Ni3AgN in Pm-3m; r2SCAN meta-GGA; heat of formation: 0.01 eV atom⁻¹